[r2SCAN] ScZr2Nb5Cu4 (#123): net moment = 0.00 μB/formula unit
[r2SCAN+rVV10] Sc2Mg2Zn (#139): net moment = 0.00 μB/formula unit
[PBE+D3] EuPd2Si2 (#139) (remark: in its own antiferromagnetic order): net moment = 0.00 μB/formula unit
[PBEsol] Sc8HfB12N2F (#164): net moment = 0.00 μB/formula unit
[vdW-DF-cx] Ca3FeN3 (#63) (remark: other calculations of this phase find no net moment): net moment = 2.70 μB/formula unit
[r2SCAN+U] NiSc2GeO6 (#146): net moment = 0.00 μB/formula unit
[r2SCAN] YbNi4P2 (#136): net moment = 0.00 μB/formula unit
[PBEsol+SOC] KErS2 (R-3m) (remark: not the ground state): net moment = 2.82 μB/formula unit
[r2SCAN] CsFeCrF6 (Imma): net moment = 0.00 μB/formula unit
[r2SCAN] vanadium antimonate (VSbO4) (#88): net moment = 0.00 μB/formula unit
[HSE06] MnNi2S6 (#12) (remark: other calculations of this phase find no net moment): net moment = 3.00 μB/formula unit
[r2SCAN] manganese hexafluorotitanate (MnTiF6) (#225): net moment = 0.00 μB/formula unit
[r2SCAN+U] Na14Cu7Ti5Sn2O28 (#10) (remark: the magnetic order is undecided): net moment = 7.00 μB/formula unit
[r2SCAN] Mn2AlGe2 (#194): net moment = 0.00 μB/formula unit
[PBE] CaCu5-type YCo5: net moment = 7.03 μB/formula unit
[r2SCAN+rVV10] C4H6O2S2 (#2): net moment = 0.00 μB/formula unit